| Formula | Space group | Functional | rms group velocity of electrons at the Fermi energy [10⁵ m/s] |
|---|---|---|---|
| Zr-Cu-Ga compound ZrCu$_6$Ga$_6$ | Immm | DFT-r2SCAN | 7.82 |